DFT results

[PBEsol, with independent particles] MgHg12 (#204), gap: HSE06, wavelength: 248, period: 100, width: 30, height: 150: film's refractive index n at 248 nm = 0.38, film's extinction coefficient k at 248 nm = 1.81